First-principles data

With PET-MAD-S 1.6 (machine-learned potential), we obtain for cubic LaB12 (lanthanum dodecaboride) in Fm-3m, no. 225 a cell volume of 437.2 Å³ and a number of formula units Z of 4.

Calculations on tetragonal Ag2Se (silver(I) selenide) in P-4m2, no. 115 with DFT-PBE yield a cell volume of 1244 Å³, a number of formula units Z of 5 and a volume per atom of 82.95 Å³.

With OFR2, we obtain for orthorhombic TaNb2B4 in Immm, no. 71 a cell volume (Z = 2) of 144.8 Å³ and a volume per atom of 10.34 Å³.

Calculations on Ta2WOs in Fm-3m with DFT-PBE yield a cell volume (16 atoms) of 264.8 Å³.

With r²SCAN+rVV10, we obtain for monoclinic TiS2I2 in C2/m, no. 12 a cell volume of 577.2 Å³, a number of formula units Z of 4 and a volume per atom of 28.86 Å³.

With HSEsol, we obtain for monoclinic Mg3La3AlGa2Si3 in C2, no. 5 a cell volume of 552.2 Å³ and a number of atoms in the cell of 24.

Calculations on tungsten-bronze-type K3Li2Nb5O15 with DFT-r2SCAN yield a cell volume (50 atoms) of 650.0 Å³ and a volume per atom of 13.00 Å³.

Calculations on BaCaZr2O6 in Amm2 with SevenNet-0 (machine-learned potential) yield a cell volume of 301.1 Å³, a number of formula units Z of 2 and a volume per atom of 15.05 Å³.

Calculations on triclinic Ga11O15N in P1, no. 1 with DFT-r2SCAN yield a cell volume (27 atoms) of 279.2 Å³.

Calculations on hexagonal Cs3VF8 in P63mc, no. 186 with DFT-r2SCAN yield a cell volume of 497.5 Å³ and a number of atoms in the cell of 24.

Calculations on trigonal CaMgPd2Ge2 in P-3m1, no. 164 with MS2 yield a cell volume (6 atoms) of 112.5 Å³.

With EAM (force field), we obtain for monoclinic Fe7Co5Ni2 in P2/m, no. 10 a cell volume of 159.8 Å³ and a number of formula units Z of 1.